Computed values

[DFT-r2SCAN] LaPt₂Y₃ (Pmc2₁): resistivity times mean free path along worst axis = 40.5 ×10⁻¹⁶ Ω m²